First-principles data

Calculations on wurtzite SiGe (space group P63mc) (+2.4% biaxial strain in the (0001) plane, other dimensions held) with GFN1-xTB (tight binding) yield an elastic strain energy of 14.09 meV per atom and an average in-plane stress (tensile positive) of 3.778 GPa.

Calculations on SD-Li2PO2N with r2SCAN yield a computed nonpolar reference bandgap of 5.71 eV.